Simulation summary

Q: What does DFT (PBEsol) give for a 2D sheet of GeSe (remark: doubtful)?
A: The electron effective mass is 0.19 m_e.

Task: estimate the DFT (r2SCAN) result for Al2Bi2Cs2O7 in P-3m1.
Answer: electron effective mass 0.79 m_e

Task: estimate the DFT (r2SCAN) result for Mg4SrSb2Te2 in R-3m.
Answer: electron effective mass 0.38 m_e

Task: estimate the r2SCAN+rVV10 result for Mn2BaAs2 in I4/mmm.
Answer: electron effective mass 0.36 m_e

Q: What does revPBE give for cubic BAs in F-43m (+3% biaxial strain in the (001) plane)?
A: The electron effective mass is 0.31 m_e.

Task: estimate the r2SCAN+D4 result for BiSbSe2Te in R3m.
Answer: electron effective mass 0.14 m_e

Q: What does PBE+D3 give for InLiO2 in I41/amd ((001) biaxial strain, ε = -1%)?
A: The electron effective mass is 0.28 m_e.

Task: estimate the PBE+D3 result for antifluorite Li2Te (ε_[111] = -1.2%, uniaxial) (remark: doubtful).
Answer: electron effective mass 0.30 m_e